## VCo2Ga (P4/mmm), P4/mmm order with 67% unlike pairs
PBEsol+DMFT results
Sommerfeld parameter γ: 26.644 mJ/(mol K²)